r²SCAN gives monoclinic Ca4IrPd (No. 15) a nearest-neighbour Ca–Ir distance of 2.88 angstrom and a nearest-neighbour Ca–Pd distance of 2.96 angstrom.
r²SCAN predicts that monoclinic SrMn2PN2 (No. 4) has a nearest-neighbour Mn–N distance of 1.74 angstrom, a nearest-neighbour Mn–P distance of 2.27 angstrom and a nearest-neighbour Sr–N distance of 2.63 angstrom.
r²SCAN predicts that orthorhombic Rh3PdSb2 (No. 26) has a nearest-neighbour Rh–Sb distance of 2.56 angstrom and a nearest-neighbour Pd–Sb distance of 2.70 angstrom.
r2SCAN+rVV10 predicts that Rb2Nb3Cl9 (C2/m) has a nearest-neighbour Nb–Cl distance of 2.46 angstrom and a nearest-neighbour Rb–Cl distance of 3.13 angstrom.
r2SCAN+rVV10 gives rhombohedral SrLaAsS (No. 160) a nearest-neighbour La–As distance of 2.99 angstrom, a nearest-neighbour La–S distance of 3.04 angstrom and a nearest-neighbour Sr–S distance of 3.09 angstrom.
r2SCAN+U predicts that triclinic Ag7CoF12 (No. 2) has a nearest-neighbour Co–F distance of 1.90 angstrom and a nearest-neighbour Ag–F distance of 2.12 angstrom.
r2SCAN+rVV10 predicts that Rb2AgICl4 (C2/c) has a nearest-neighbour Ag–Cl distance of 2.38 angstrom, a nearest-neighbour I–Cl distance of 2.56 angstrom and a nearest-neighbour Rb–Cl distance of 3.11 angstrom.
r2SCAN+U predicts that monoclinic NaUCl5 (No. 15) has a nearest-neighbour U–Cl distance of 2.58 angstrom and a nearest-neighbour Na–Cl distance of 2.78 angstrom.
r²SCAN gives tetragonal TbNi4As2 (No. 136) a nearest-neighbour Ni–As distance of 2.38 angstrom and a nearest-neighbour Tb–As distance of 2.87 angstrom.
r²SCAN predicts that tetragonal NbNi5Cu2 (No. 139) has a nearest-neighbour Ni–Cu distance of 2.47 angstrom, a nearest-neighbour Nb–Ni distance of 2.54 angstrom and a shortest Ni–Ni bond length of 2.54 angstrom.
r²SCAN predicts that tetragonal Sc2HfAlC (No. 123) has a nearest-neighbour Sc–C distance of 2.23 angstrom, a nearest-neighbour Hf–C distance of 2.24 angstrom and a nearest-neighbour Hf–Al distance of 3.16 angstrom.
r²SCAN gives monoclinic LaAu11Zn (No. 12) a nearest-neighbour Au–Zn distance of 2.63 angstrom, a shortest Au–Au bond length of 2.76 angstrom and a nearest-neighbour La–Au distance of 3.28 angstrom.
r²SCAN predicts that tetragonal La2MgNi4As3 (No. 115) has a nearest-neighbour Ni–As distance of 2.37 angstrom, a nearest-neighbour Mg–Ni distance of 2.49 angstrom and a nearest-neighbour La–As distance of 3.14 angstrom.
r²SCAN gives CsGeB3O7 (Pna21) a nearest-neighbour B–O distance of 1.35 angstrom, a nearest-neighbour Ge–O distance of 1.73 angstrom and a nearest-neighbour Cs–O distance of 2.99 angstrom.
r²SCAN gives SrMgRh (P-62m) a nearest-neighbour Mg–Rh distance of 2.84 angstrom and a nearest-neighbour Sr–Rh distance of 3.07 angstrom.
r²SCAN gives orthorhombic BaAgIn3 (No. 63) a nearest-neighbour Ag–In distance of 2.77 angstrom and a nearest-neighbour Ba–In distance of 3.63 angstrom.
r2SCAN+U gives monoclinic Ca2YWO6 (No. 12) a nearest-neighbour W–O distance of 1.93 angstrom, a nearest-neighbour Y–O distance of 2.20 angstrom and a nearest-neighbour Ca–O distance of 2.37 angstrom.
r²SCAN predicts that orthorhombic Cu2MgSiS4 (No. 31) has a nearest-neighbour Si–S distance of 2.14 angstrom, a nearest-neighbour Cu–S distance of 2.29 angstrom and a nearest-neighbour Mg–S distance of 2.44 angstrom.
r²SCAN predicts that orthorhombic Sr2Zn5Al (No. 63) has a shortest Zn–Zn bond length of 2.58 angstrom, a nearest-neighbour Zn–Al distance of 2.62 angstrom and a nearest-neighbour Sr–Zn distance of 3.20 angstrom.
r²SCAN predicts that tetragonal CaScAu2 (No. 123) has a nearest-neighbour Sc–Au distance of 2.88 angstrom and a nearest-neighbour Ca–Au distance of 3.19 angstrom.
r²SCAN gives tetragonal Mg2IrGe2 (No. 127) a shortest Ge–Ge bond length of 2.45 angstrom, a nearest-neighbour Ir–Ge distance of 2.49 angstrom and a nearest-neighbour Mg–Ge distance of 2.68 angstrom.
r²SCAN predicts that monoclinic NaLa2RuO6 (No. 14) has a nearest-neighbour Ru–O distance of 1.95 angstrom, a nearest-neighbour Na–O distance of 2.26 angstrom and a nearest-neighbour La–O distance of 2.39 angstrom.
r²SCAN gives AsAtO5 (Cc) a nearest-neighbour As–O distance of 1.68 angstrom and a nearest-neighbour At–O distance of 1.88 angstrom.
r2SCAN+U predicts that Ba2LaPuO6 (P21/c) has a nearest-neighbour Pu–O distance of 2.14 angstrom, a nearest-neighbour La–O distance of 2.39 angstrom and a nearest-neighbour Ba–O distance of 2.68 angstrom.
r²SCAN predicts that YCo2ZnGe2 (P-3m1) has a nearest-neighbour Co–Ge distance of 2.40 angstrom, a nearest-neighbour Co–Zn distance of 2.49 angstrom and a nearest-neighbour Y–Ge distance of 2.95 angstrom.
r²SCAN predicts that orthorhombic SrCu2S2 (No. 62) has a nearest-neighbour Cu–S distance of 2.33 angstrom and a nearest-neighbour Sr–S distance of 2.95 angstrom.
r2SCAN+rVV10 gives orthorhombic C9H9ClO (No. 43) a nearest-neighbour C–H distance of 1.08 angstrom, a nearest-neighbour C–O distance of 1.23 angstrom, a shortest C–C bond length of 1.38 angstrom and a nearest-neighbour C–Cl distance of 1.73 angstrom.
r²SCAN predicts that monoclinic LaRhF7 (No. 14) has a nearest-neighbour Rh–F distance of 1.89 angstrom and a nearest-neighbour La–F distance of 2.30 angstrom.
r²SCAN gives hexagonal SrTiGe3 (No. 194) a shortest Ge–Ge bond length of 2.57 angstrom, a nearest-neighbour Ti–Ge distance of 2.65 angstrom and a nearest-neighbour Sr–Ge distance of 3.18 angstrom.
r²SCAN gives tetragonal cupric oxide (No. 131) a nearest-neighbour Cu–O distance of 1.94 angstrom.
r²SCAN gives orthorhombic Ba2CuZn (No. 38) a nearest-neighbour Cu–Zn distance of 2.56 angstrom, a nearest-neighbour Ba–Cu distance of 3.29 angstrom and a nearest-neighbour Ba–Zn distance of 3.37 angstrom.
r²SCAN predicts that YSc2S4 (Cmcm) has a nearest-neighbour Sc–S distance of 2.55 angstrom and a nearest-neighbour Y–S distance of 2.73 angstrom.